DFT results

Q: What does r2SCAN with HSE06 band edges give for the V<sub>Cd</sub> defect in pyrite-type CdS<sub>2</sub> (in the growth regime where the defect forms most readily) (remark: further charges may be stable)?
A: The formation energy with Fermi level in mid gap is -0.28 eV.